First-principles data

Crystal; Space group; Method; Remark; Result
Ca1 Ga2 Ir2; P4/nmm; DFT (r2SCAN); -; unit cell volume (Z = 2) 181.7 Å³
Al13 Au9 Sr4; P-6m2; DFT (r2SCAN); -; "cell volume 517.1 Å³; number of formula units Z 1; volume per atom 19.89 Å³"
Al4 Cu1 Ta5; P4/mmm; SevenNet-l3i5 (machine-learned potential); -; "cell volume V 164.3 Å³; number of atoms in the cell 10"
BeCd3S4; I-42m; DFT (r2SCAN); -; "conventional cell volume (Z = 2) 353.7 Å³; volume per atom 22.11 Å³"
hafnium(IV) silicate; Cmc21; DFT (PBEsol); -; unit cell volume (24 atoms) 552.6 Å³
zirconium disulphide; P63mc; HSE06+D3; -; unit-cell volume (6 atoms) 140.9 Å³
GeGaSbSe; P3m1; PBEsol+D3(BJ); doubtful: it relaxed to a cell whose proportions differ from the given one's by over 8%; "conventional cell volume 99.48 Å³; number of atoms in the cell 4"
Cd7 S2 Se2 Te3; C2/m; PET-OMat-S (machine-learned potential); -; unit cell volume (Z = 2) 706.1 Å³